First-principles data

Ni-Pt-Pd-Au compound NiPtPd₄Au₂ [I4/mmm] by PBEsol → density of states within about 0.2 eV of the Fermi level 1.422 states/eV per atom, spin polarisation near the Fermi level -33.61 %, largest spin moment on one atom 0.764 μB
BaPt2Zn2 [I4/mmm] by LDA → density of states within about 0.2 eV of the Fermi level 0.381 states/eV per atom
Ga2Al2N3As [P3m1], +3% biaxial strain in the (0001) plane by PBEsol → density of states within about 0.2 eV of the Fermi level 0.103 states/eV per atom, energy relative to the unstrained cell 15.95 meV/atom, mean in-plane stress, positive in tension 5.968 GPa
Ta₃Zr₃SiAs₂ [P6̄2m] by MS-PBEl → density of states within about 0.2 eV of the Fermi level 1.094 states/eV per atom